{"formula": "monoclinic Cu-Zn compound Cu5Zn2", "sg": "No. 15", "xc": "r2SCAN", "interband ε2 (3 eV)": 6.3, "interband ε2 (5 eV)": 6.6}
{"formula": "orthorhombic Mn-Rh-Pd compound Mn2RhPd", "sg": "No. 65", "xc": "r2SCAN", "mean Bader basin volume (Mn) [Å³]": 11.1, "mean Bader basin volume (Rh) [Å³]": 17.8, "mean Bader basin volume (Pd) [Å³]": 17.2}